Computed values

| Compound | Space group | Method | Remark | K/G | Longitudinal acoustic velocity [km s⁻¹] | Transverse elastic wave velocity v_t [km s⁻¹] | v_m [km s⁻¹] | Debye temperature θ_D [K] | Lower limit of lattice thermal conductivity [W/(m K)] | expt. |
|---|---|---|---|---|---|---|---|---|---|---|
| Sr2ZrGeO6 | Fm-3m | r²SCAN | - | 1.69 | 7.52 | 4.33 | 4.80 | 617 | 1.7 | - |
| Mn2Ni3Ge | R-3m | r²SCAN | metallic, and in good metals electrons carry most of the heat | 1.73 | 5.87 | 3.35 | 3.73 | 478 | 1.3 | - |
| FeRu3Ti4 | Pmmm | r²SCAN | metallic, and in good metals electrons carry most of the heat | 1.87 | 6.65 | 3.71 | 4.14 | 510 | 1.3 | - |
| FeOSSn | P4/nmm | r²SCAN | - | 1.71 | 4.52 | 2.59 | 2.88 | 330 | 0.80 | - |
| C14 NdRe2 | - | r²SCAN | metallic, and in good metals electrons carry most of the heat | 8.93 | 3.91 | 1.22 | 1.39 | 154 | 0.49 | - |
| PbSr | Cmcm | r²SCAN | metallic, and in good metals electrons carry most of the heat | 1.64 | 2.92 | 1.69 | 1.88 | 169 | 0.32 | - |
| hydrogen | P6_3/mmc | r²SCAN+rVV10 | - | 0.77 | 3.57 | 2.46 | 2.68 | 337 | 0.85 | H2 (solid, P63/mmc): longitudinal speed of sound = 2.19 km/s (polycrystal, 4.2 K), Debye temperature = 116 K (para-hydrogen) |
| Ag3SSe3V | R3m | r²SCAN+rVV10 | - | 3.05 | 2.70 | 1.29 | 1.45 | 143 | 0.32 | - |
| CrKS4Zr | Pm | r²SCAN | - | 1.74 | 4.68 | 2.67 | 2.97 | 304 | 0.66 | - |
| Ga7Zr3 | C2/m | r²SCAN | metallic, and in good metals electrons carry most of the heat | 1.73 | 5.12 | 2.93 | 3.25 | 373 | 0.91 | - |
| CoZn8 | I4/mmm | r²SCAN | metallic, and in good metals electrons carry most of the heat | 3.49 | 4.23 | 1.92 | 2.17 | 272 | 0.80 | - |
| MgPt2Rh | P4/mmm | r²SCAN | metallic, and in good metals electrons carry most of the heat | 2.24 | 4.74 | 2.51 | 2.81 | 340 | 0.90 | - |
| CaCu4O8Sr3 | Pmmm | r²SCAN | - | 1.72 | 6.36 | 3.64 | 4.04 | 514 | 1.4 | - |
| NaV2O4 | Pmmn | r²SCAN+U | - | 2.02 | 6.16 | 3.36 | 3.75 | 489 | 1.4 | - |
| As2BaNb2 | I4/mmm | r²SCAN | metallic, and in good metals electrons carry most of the heat | 2.07 | 4.45 | 2.41 | 2.69 | 279 | 0.63 | - |
| Pd2YZn9 | I4_1/amd | r²SCAN | metallic, and in good metals electrons carry most of the heat | 3.76 | 4.32 | 1.91 | 2.16 | 258 | 0.73 | - |
| C8H10Cd2N4O10S | P-1 | r²SCAN+rVV10 | - | 2.26 | 3.64 | 1.92 | 2.14 | 292 | 0.87 | - |
| CaLa2RhY | P4/mmm | r²SCAN | metallic, and in good metals electrons carry most of the heat | 2.71 | 3.67 | 1.83 | 2.05 | 185 | 0.38 | - |
| Bi2GeNiO6 | R3 | r²SCAN+U | - | 2.25 | 4.65 | 2.46 | 2.75 | 357 | 1.0 | - |
| CaCo2O4 | Pnma | r²SCAN+U | - | 1.62 | 8.36 | 4.87 | 5.40 | 763 | 2.3 | - |
| Ag2MgSe4Sn | I-42m | r²SCAN+rVV10 | - | 4.42 | 3.60 | 1.50 | 1.70 | 169 | 0.41 | - |
| C8H11NO7 | P-1 | r²SCAN+rVV10 | - | 2.10 | 4.87 | 2.63 | 2.94 | 433 | 1.4 | - |
| InS6Sm3 | Pnnm | r²SCAN | - | 2.06 | 4.94 | 2.68 | 2.99 | 316 | 0.72 | - |
| DySbZr | I4/mmm | r²SCAN+rVV10 | metallic, and in good metals electrons carry most of the heat | 1.79 | 4.19 | 2.37 | 2.64 | 269 | 0.58 | - |